First-principles data

Within CHGNet 0.3.0 (machine-learned potential), LaPdSi2 [Cmcm, no. 63] is found to have a unit cell volume (16 atoms) of 316.4 Å³ and a volume per atom of 19.78 Å³.

Within DFT (r2SCAN), W [Im-3m, no. 229] is found to have a unit cell volume (2 atoms) of 31.82 Å³.